DFT results

Crystal & Symmetry & Theory & Calculated band gap [eV] \\
\hline
rhombohedral manganese iron gold nitride Mn₂Fe₅AuN₇ & R3m & r²SCAN & 0.0 \\
iridium gallium carbide Ir$_{3}$GaC & Pm$\bar{3}$m, cubic & HSE06 & 0.0 \\